First-principles data

compound	space group	theory	shortest Zr–C bond length [Å]	shortest Zr–P bond length [Å]	shortest Zr–Sn bond length [Å]
hexagonal C2PSnZr4	P-6m2	r²SCAN	2.32	2.66	3.11